First-principles data

Ba₃Sr₄ in I4/mmm was studied in r2SCAN+D4, where its conventional cell volume equals 828.0 Å³, its number of formula units Z equals 2 and its volume per atom equals 59.15 Å³.

NaAg₂AuCl₈ in P2/m was studied in r2SCAN+rVV10, where its volume of the unit cell (Z = 1) equals 303.7 Å³ and its volume per atom equals 25.31 Å³.

Zr₃Rh₂PdAl₃ in P6̄2m was studied in HSE06 hybrid DFT, where its unit cell volume equals 154.7 Å³, its number of atoms in the cell equals 9 and its volume per atom equals 17.19 Å³.

Within r2SCAN meta-GGA, Sr₂HgTeO₆ in P2₁/c is found to have a volume of the unit cell of 289.0 Å³ and a number of formula units Z of 2.

Ag2ZnSnS3 in P1 was studied in r2SCAN+rVV10, where its unit-cell volume (28 atoms) equals 587.4 Å³.

Within GGA-PBE, Sr₂HfZrO₆ in Amm2 is found to have a cell volume V of 288.0 Å³ and a number of formula units Z of 2.

Cd4SSeTe2 in Pm was studied in optB88-vdW, where its conventional cell volume equals 257.7 Å³ and its number of formula units Z equals 1.

LuNi3Si2 in P6/mmm was studied in GGA-PBEsol, where its unit-cell volume (Z = 1) equals 79.55 Å³.

K2PtO4 in I4/mmm was studied in r2SCAN meta-GGA, where its unit-cell volume equals 269.1 Å³ and its number of formula units Z equals 2.

Sc3PtSi3 in Pnma was studied in r2SCAN meta-GGA, where its volume of the conventional unit cell equals 481.6 Å³ and its number of atoms in the cell equals 28.

Within HSE06 hybrid DFT, Y₂Ga₂AlAs₅ in R3m is found to have a unit-cell volume (hexagonal axes) of 810.8 Å³ and a number of formula units Z of 3.

Within GGA-PBE, Tb₂MnCrC₄ in Pmmn is found to have a conventional cell volume (Z = 2) of 193.4 Å³.